DFT results

According to r2SCAN, rhombohedral NaAsF6 has a Vzz(Na) of -0.188 ×10²¹ V/m², an EFG asymmetry parameter η at the Na site of 0.00, a Na NQCC (absolute value) of 0.472 MHz, a max. NQR freq. (Na) of 0.236 MHz, a Vzz(As) of -0.27 ×10²¹ V/m² and an EFG asymmetry parameter η at the As site of 0.00. At the r²SCAN with HSE06 band edges level, Mo(V) in Ca2BiVO6 (Cmc21, orthorhombic) shows a (−/0) charge transition level above the VBM of 3.62 eV and a (−/0) charge transition level below the CBM of 0.58 eV. According to HSE06, PbPuV2O8 (C2/m) has a calculated direct gap Eg^dir of 2.84 eV. According to r²SCAN+rVV10, Ba4Te3S (P2/c, monoclinic) has a Vzz(S) of -0.40 ×10²¹ V/m², an EFG asymmetry parameter η at the S site of 0.36, a S NQCC (absolute value) of 0.663 MHz and a max. NQR freq. (S) of 0.339 MHz.